Simulation summary

When GaP–GaAs alloy (45% GaAs) doped with Zn to 10^17 cm⁻³ and grown at 1000 °C at anion share 0.55 is calculated with VASP (PBEsol), the log10 of the holes per cm³ is 16.98, the log10 of the compensating charge per cm³ is 14.71, the log10 of the solubility per cm³ is 20.72 and the supersaturation is -1.40 eV.

When GaSb grown in a hydrogen ambient (10^−1 bar, 400 °C, anion share 0.8) with Zn at a doping level of 10^20.1 cm⁻³ and given a post-growth anneal at 400 °C is calculated with our DFT code (r2SCAN), the log10 of the holes per cm³ is 20.10, the acceptor level is 0.0106 eV, the log10 of the compensating charge per cm³ is 12.53, the log10 of the solubility per cm³ is 20.63 and the supersaturation is -0.340 eV.

When 850 °C-grown Ge with 10^20/cm³ Ga doping is calculated with HSE (25% exact exchange in Si, 33% in Ge) defect energies with mass action, the log10 of the holes per cm³ is 20.00 and the supersaturation is -0.469 eV.

When ZnTe, doped with 10^17.5 cm⁻³ P, grown at 320 °C with anion share 0 is calculated with VASP (PBEsol with hybrid band edges), the log10 of the holes per cm³ is 17.42, the log10 of the compensating charge per cm³ is 15.08, the log10 of the solubility per cm³ is 16.90 and the supersaturation is 0.139 eV.

We ran our DFT code (r2SCAN) on the 4H polytype of SiC containing 10^18.65 Al dopant atoms/cm³ after growth at 2000 °C with anion share 0.7 and found that its log10 of the holes per cm³ is 17.95, its acceptor level is 0.160 eV, its log10 of the solubility per cm³ is 20.42 and its supersaturation is -1.42 eV.

We ran our DFT code (r2SCAN) on WS2, doped with 10^18 cm⁻³ As, grown at 675 °C with anion share 0.1 and found that its log10 of the holes per cm³ is 17.55 and its supersaturation is -0.328 eV.

We ran our DFT code (r2SCAN) on SnS (dopant: Na, doping density: 10^19.6/cm³, growth: 500 °C at anion share 0.8) and found that its log10 of the holes per cm³ is 19.98, its acceptor level is 0.00141 eV, its log10 of the compensating charge per cm³ is 13.79 and its supersaturation is -0.290 eV.

We ran VASP (PBEsol with hybrid band edges) on BAs (dopant: Be, doping density: 10^19.7/cm³, growth: 880 °C at anion share 0.2) and found that its log10 of the holes per cm³ is 19.70, its acceptor level is 0.0474 eV and its supersaturation is 0.252 eV.

When WSe2, doped with 10^20.7 cm⁻³ Nb, grown at 1100 °C with anion share 0.65 and 10^−4 bar of hydrogen, annealed at 675 °C is calculated with VASP (PBEsol), the log10 of the holes per cm³ is 20.70, the acceptor level is 0.0789 eV, the log10 of the solubility per cm³ is 21.23 and the supersaturation is -0.383 eV.

We ran VASP (PBEsol with hybrid band edges) on Si, doped with 10^18.78 cm⁻³ Ga, grown at 900 °C and found that its log10 of the holes per cm³ is 18.68, its log10 of the solubility per cm³ is 19.47 and its supersaturation is -0.292 eV.

When SnO (dopant: Li, doping density: 10^19.6/cm³, growth: 700 °C at anion share 1) is calculated with HSE (33% exact exchange) defect energies in mass action, the log10 of the holes per cm³ is 19.47, the log10 of the compensating charge per cm³ is 15.15 and the supersaturation is -0.0432 eV.

We ran VASP (PBEsol with hybrid band edges) on 4H-SiC, doped with 10^17 cm⁻³ Al, grown at 1600 °C with anion share 1 and found that its log10 of the holes per cm³ is 15.26, its log10 of the compensating charge per cm³ is 12.36 and its supersaturation is -1.54 eV.

We ran VASP (PBEsol) on GaSe (dopant: Mg, doping density: 10^19.9/cm³, growth: 900 °C at anion share 1) and found that its log10 of the holes per cm³ is 19.31 and its log10 of the compensating charge per cm³ is 19.58.

When GaAs (dopant: Mg, doping density: 10^17.9/cm³, growth: 875 °C at anion share 0.5) is calculated with VASP (PBEsol), the log10 of the holes per cm³ is 17.85, the log10 of the compensating charge per cm³ is 14.18 and the supersaturation is -0.622 eV.

We ran our DFT code (r2SCAN) on Si_(1−x)Ge_x (x = 35%) doped with 10^20 cm⁻³ Ga and grown at 500 °C and found that its log10 of the holes per cm³ is 20.00 and its supersaturation is 0.0407 eV.

When GaP incorporating 50% InP and 10^19.24 magnesium atoms per cm³, grown at 1000 °C with anion share 0.8 under a hydrogen pressure of 10^−2 bar and subsequently heat-treated at 500 °C is calculated with our DFT code (r2SCAN), the log10 of the holes per cm³ is 19.24, the acceptor level is 0.0362 eV and the supersaturation is -0.0655 eV.

When Ge with 46% Si, doped with 10^19.6 cm⁻³ Ga, grown at 750 °C is calculated with VASP (PBEsol), the log10 of the holes per cm³ is 19.60, the acceptor level is 0.0209 eV and the supersaturation is -0.376 eV.

When BP grown in a hydrogen ambient (10^0 bar, 1100 °C, anion share 0.5) with Be at a doping level of 10^19.6 cm⁻³ is calculated with VASP (PBEsol with hybrid band edges), the log10 of the holes per cm³ is 19.59, the acceptor level is 0.0792 eV, the log10 of the solubility per cm³ is 18.90 and the supersaturation is 0.394 eV.

When ZnTe incorporating 10% CdTe and 10^19 phosphorus atoms per cm³, grown at 950 °C with anion share 0.15 under a hydrogen pressure of 10^0 bar and subsequently heat-treated at 400 °C is calculated with our DFT code (r2SCAN), the log10 of the holes per cm³ is 19.00, the acceptor level is 0.0452 eV, the log10 of the compensating charge per cm³ is 13.99 and the supersaturation is -0.726 eV.

We ran VASP (PBEsol with hybrid band edges) on MoTe2 (dopant: Sb, doping density: 10^18.5/cm³, growth: 650 °C at anion share 0) and found that its log10 of the holes per cm³ is 17.32, its acceptor level is 0.216 eV and its supersaturation is -0.167 eV.

When SnSe (dopant: Na, doping density: 10^19.25/cm³, growth: 700 °C at anion share 1) is calculated with VASP (PBEsol with hybrid band edges), the log10 of the holes per cm³ is 19.80, the acceptor level is 0.00163 eV, the log10 of the compensating charge per cm³ is 15.99 and the supersaturation is -0.404 eV.

When GaAs (dopant: Zn, doping density: 10^16.72/cm³, growth: 850 °C at anion share 0.48) is calculated with VASP (PBEsol with hybrid band edges), the log10 of the holes per cm³ is 16.71, the log10 of the solubility per cm³ is 19.98 and the supersaturation is -1.40 eV.

We ran our DFT code (r2SCAN) on InP (dopant: Zn, doping density: 10^16.72/cm³, growth: 800 °C at anion share 0.55) and found that its log10 of the holes per cm³ is 16.71, its acceptor level is 0.0331 eV, its log10 of the solubility per cm³ is 19.46 and its supersaturation is -0.908 eV.